Simulation summary

Formula & Symmetry & Functional & Remark & Result \\
\hline
CoAu₃ & I4/mmm & EAM (force field) & not the ground state & unit cell volume (Z = 2) 123.9 Å³ \\
ordered Hf₀.₅Zr₀.₅Si₂C₃ & Cm & r²SCAN & - & unit cell volume 289.6 Å³; number of atoms in the cell 24 \\